Calculated properties

PBE+D3 run on aluminum gallium arsenide (AlGaAs2) [Cm, No. 8], Ge dopant on a Ga site (site 1 of 3), Ge doping level: 16.7% finished: calculated largest energy gap near the Fermi level = 0.331 eV, calculated gap between the highest occupied and lowest unoccupied levels = 0.000 eV
r²SCAN run on zirconium boride (ZrB6) [Pm-3m, No. 221] finished: calculated density = 3.86 g/cm^3, ΔE vs. competing phases = 383 meV per atom, cohesive energy per atom = 6.19 eV/atom
r²SCAN run on La2Y4Se9S2 [Pm, No. 6], spin polarisation off finished: formation energy = -2.0 eV/atom
LAK run on InB4N5 [R3m, No. 160], same cell size and shape as GaB4N5 finished: calculated minimum direct band gap = 0.334 eV